compound, space group, system, functional, magnetic moment per atom [μB per atom]
EuAuIn, "Pnma, orthorhombic", -, DFT (r2SCAN), 0.00
LaCuTe2, "Pnma, orthorhombic", -, r2SCAN+rVV10, 0.00
Fe2CoPt3, "P2/m, monoclinic", -, hybrid DFT (HSE06), 1.69
Na3PaCl7, "Cm, monoclinic", -, r2SCAN+rVV10, 0.09
PrCoC2, "Cc, monoclinic", -, DFT-PBEsol, 0.47
Mn2As, "P4/nmm, tetragonal", +3% strain applied along the [100] axis, mTASK, 2.85
BiCrTeO6, "P-31c, trigonal", -, r2SCAN+U, 0.00
Sc8C4S2IBr, "Pmm2, orthorhombic", -, DFT (r2SCAN), 0.00
Pt4SnGe3Te4, R3, -, r2SCAN+rVV10, 0.00
Ba2CaSbO6, "R-3, rhombohedral", -, DFT (r2SCAN), 0.10
K4Ac3US8, "R-3m, rhombohedral", -, r2SCAN+rVV10, 0.00
Lu2HgO4, C2/m, -, DFT (r2SCAN), 0.00
Rh5Co, P-3m1, "+1% biaxial strain in the (0001) plane, other dimensions held", hybrid DFT (HSE06), 0.58
La2Al2Pb3, "C2/m, monoclinic", -, DFT (r2SCAN), 0.00
VTe2, "P-6m2, hexagonal", (0001) in-plane biaxial strain of +1%, optB88-vdW+U, 0.51
K2SrNpBr8, "P2/m, monoclinic", -, r2SCAN+rVV10, 0.25
SnGeSeS, "R3m, rhombohedral", -, r2SCAN+rVV10, 0.00
HfTi5Zn6, "Immm, orthorhombic", -, DFT (r2SCAN), 0.00
PbCoTc2O8, C2/m, -, r2SCAN+U, 0.08
Mn2ZnSn, "Cmcm, orthorhombic", -, r2SCAN+rVV10, 0.00
Ca3Hf2O7, "Cmc21, orthorhombic", -, DFT (r2SCAN), 0.00
BaNi(SeO3)2, Pnma, -, r2SCAN+U, 0.00
GaCr3VSe8, "R3m, rhombohedral", -, DFT (r2SCAN), 0.77
Mo4Ga2N, "P4/mmm, tetragonal", -, DFT (r2SCAN), 0.00